DFT results

At the SevenNet-0 (machine-learned potential) level, tetragonal HfZrMoPd (P4mm, No. 99) (remark: doubtful: it relaxed to a cell whose proportions differ from the given one's by over 8%) shows a formation energy from the elements of -0.52 eV/atom. According to GGA-PBE, Sm2Mn3Sb4S12 (C2/m) has a formation energy from the elements of -0.78 eV/atom. At the HSE06 level, SnMg5Se4Te2 (P3m1) shows a formation energy from the elements of -1.06 eV/atom. According to r²SCAN, hexagonal Zr5CSb3 (P63/mcm, No. 193) has a formation energy from the elements of -0.88 eV/atom. According to vdW-DF3-opt2, orthorhombic Pb3(B3O7)(NO3) (Pnma, No. 62) has a formation energy from the elements of -1.74 eV/atom. According to AM05, monoclinic Zr2S2SeTe (P21/m, No. 11) (remark: doubtful: it includes the strain energy of another functional's geometry) has a formation energy from the elements of -1.41 eV/atom. According to r²SCAN, monoclinic Li6CdGe3Te2Se4S4 (C2, No. 5) has a formation energy from the elements of -0.90 eV/atom. According to r²SCAN, tetragonal Hf3TaRu2 (P4/mmm, No. 123) has a formation energy from the elements of -0.53 eV/atom. At the r²SCAN level, rhombohedral Sc2In2GaN5 (R3m, No. 160) shows a formation energy from the elements of -0.87 eV/atom. At the r²SCAN level, orthorhombic PdNi3B2 (Fmm2, No. 42) shows a formation energy from the elements of -0.17 eV/atom. At the MACE-MPA-0 (machine-learned potential) level, orthorhombic Zr2Co2Ni (Immm, No. 71) shows a formation energy from the elements of -0.31 eV/atom. According to vdW-DF3-opt2, orthorhombic Ba4B11O20F (Cmc21, No. 36) has a formation energy from the elements of -2.86 eV/atom. At the vdW-DF2 level, NaBa2Cu3S5 (C2/m) shows a formation energy from the elements of -1.12 eV/atom. According to LDA, rhombohedral CrNiF6 (R-3, No. 148) (remark: doubtful: it includes the strain energy of another functional's geometry) has a formation energy from the elements of -2.15 eV/atom. According to r²SCAN, cubic HfPdPtAl (F-43m, No. 216) has a formation energy from the elements of -0.99 eV/atom. At the r²SCAN level, LaRh2 (I41/amd) shows a formation energy from the elements of -0.54 eV/atom. At the r²SCAN level, CsRhTeO6 (P312) shows a formation energy from the elements of -1.12 eV/atom. At the RPA@r2SCAN level, BaSrAs2 (P-6m2) shows a formation energy from the elements of -1.24 eV/atom. At the GGA-PBEsol level, rhombohedral TiRu4NiAl2 (R-3m, No. 166) shows a formation energy from the elements of -0.49 eV/atom. At the r2SCAN+rVV10 level, Li3LuI6 (C2) shows a formation energy from the elements of -1.43 eV/atom. According to r²SCAN, YScCTe (P-3m1) has a formation energy from the elements of -1.03 eV/atom. At the r²SCAN level, W2MnB2 (P4/mbm) shows a formation energy from the elements of -0.43 eV/atom. According to WC, MgYAu2 (P63/mmc) has a formation energy from the elements of -0.80 eV/atom. According to LDA, tetragonal SrNiGeN (P4/nmm, No. 129) (remark: doubtful: it includes the strain energy of another functional's geometry) has a formation energy from the elements of -0.73 eV/atom.